DFT results

monoclinic TaLiS3 (C2/m) / r²SCAN / cohesive energy with SOC: 4.79 eV/atom
K4Ta2S11 (P-1) / r2SCAN+rVV10 / cohesive energy with SOC: 4.21 eV/atom
orthorhombic Pt3MnO6 (Cmmm) / r²SCAN / cohesive energy with SOC: 4.52 eV/atom
cubic IrHfLiSi (F-43m) / r²SCAN / cohesive energy with SOC: 5.53 eV/atom